Formula; Symmetry; Case; Functional; Result
Fe3Sn; P63/mmc; +0.5% biaxial strain in the (10-10) plane; PBEsol+DMFT; Sommerfeld coefficient 147.76 mJ/(mol K²)
Ra4LaMn3O12; R-3m; -; r2SCAN+U; "energy above the hull (EAH) 24 meV per atom; electronic DOS g(EF) 0.58 per eV per atom; bare electronic specific heat coefficient γ 27.6 mJ/(mol K²); density 7.71 g/cm3; energy of formation including the spin-orbit interaction -2.605 eV atom⁻¹"